Calculated properties

According to DFT-r2SCAN, Ba9W7O27 in R-3m has a unit-cell volume (hexagonal axes) of 1791 Å³, a number of atoms in the cell of 129 and a volume per atom of 13.88 Å³.
At the PET-MAD-S 1.6 (machine-learned potential) level, BaRh2AsP in I4mm shows a unit cell volume (10 atoms) of 207.2 Å³.
According to DFT-r2SCAN, Sr2Mg4InGa2AlN8 in P2/m has a unit cell volume of 473.8 Å³ and a number of formula units Z of 2.
At the DFT-r2SCAN level, strontium niobium oxynitride (SrNbO2N) in P4mm shows a unit cell volume (5 atoms) of 70.20 Å³.
At the DFT-PBEsol level, Zn2Cr3AlSe8 in R-3m shows a volume of the conventional unit cell (hexagonal axes, Z = 3) of 854.8 Å³.
At the r2SCAN+rVV10 level, SrCuBi2 in P4/nmm shows a unit-cell volume of 220.7 Å³, a number of formula units Z of 2 and a volume per atom of 27.59 Å³.
At the DFT-PBEsol level, Pt3Li in R-3m shows a conventional cell volume (hexagonal axes) of 168.1 Å³, a number of formula units Z of 3 and a volume per atom of 14.01 Å³.
At the BEEF-vdW level, CdHgSb4S8 in C2/m shows a unit cell volume of 746.4 Å³ and a number of formula units Z of 2.
At the DFT-r2SCAN level, Y2HfTi3Ir4 in C222 shows a cell volume of 396.3 Å³ and a number of atoms in the cell of 20.
At the MACE-MPA-0 (machine-learned potential) level, nickel monoantimonide (NiSb) in Fm-3m shows a unit cell volume of 147.7 Å³ and a number of formula units Z of 4.
At the PET-OMAD-S+D3(BJ) (machine-learned potential) level, Ga2TeSe in R3m shows a unit cell volume (hexagonal axes) of 303.4 Å³ and a number of formula units Z of 3.
According to DFT (LDA), TiCrN2 in P4/mmm has a volume of the unit cell of 34.91 Å³ and a number of atoms in the cell of 4.